[r2SCAN meta-GGA] Rb2PdF4 (P4/mmm, no. 123): vib. entropy (50 K) = 38.5 J/(mol K), vib. entropy (100 K) = 95.9 J/(mol K), vib. entropy (200 K) = 181.3 J/(mol K), vib. entropy (298 K) = 240.8 J/(mol K), vib. entropy (600 K) = 354.9 J/(mol K), vib. entropy (1000 K) = 442.4 J/(mol K)
[r²SCAN+rVV10, harmonic, at constant volume] Mg3CdS4 (Cmmm): harmonic vibrational heat capacity at 298 K calculated with r2SCAN = 182.4 J/(mol K)
[PBEsol+DMFT] ZrCoNiSi2 (I-4m2, no. 119): electronic specific-heat coefficient γ = 17.970 mJ/(mol K²)
[r2SCAN meta-GGA] Y3Pd4P4 (Immm, no. 71): energy above the convex hull = 67 meV/atom, cohesive energy Ec = 5.04 eV per atom, electronic DOS g(EF) = 0.39 per eV per atom, Sommerfeld parameter γ from the bare DOS at EF = 10.1 mJ/(mol K²), ρ_calc = 7.09 g/cm^3
[r2SCAN meta-GGA] HfPd2Au6 (C2/m): energy above the convex hull = 10 meV/atom, cohesive energy Ec = 4.24 eV per atom, electronic DOS g(EF) = 0.31 per eV per atom, Sommerfeld parameter γ from the bare DOS at EF = 6.66 mJ/(mol K²), ρ_calc = 16.94 g/cm^3, energy of formation including the spin-orbit interaction = -0.352 eV per atom
[r2SCAN meta-GGA] Ni6Pt5Ga (Immm, no. 71): energy above the convex hull = 36 meV/atom, cohesive energy Ec = 5.12 eV per atom, electronic DOS g(EF) = 1.07 per eV per atom, Sommerfeld parameter γ from the bare DOS at EF = 30.4 mJ/(mol K²), ρ_calc = 14.94 g/cm^3, energy of formation including the spin-orbit interaction = -0.187 eV per atom
[PBEsol+DMFT] MgNbZn2(110) surface (P4/mmm, no. 123), 4.1 Å slab: electronic specific-heat coefficient γ = 5.724 mJ/(mol K²)
[r2SCAN meta-GGA] ZrPd2Al3 (P6/mmm, no. 191): energy above the convex hull = 73 meV/atom, cohesive energy Ec = 4.88 eV per atom, electronic DOS g(EF) = 0.31 per eV per atom, Sommerfeld parameter γ from the bare DOS at EF = 4.38 mJ/(mol K²), ρ_calc = 6.49 g/cm^3